First-principles data

Al3Ga2InN6 (space group Cm, monoclinic)
functional: DFT-PBEsol
unit cell volume (Z = 2): 276.7 Å³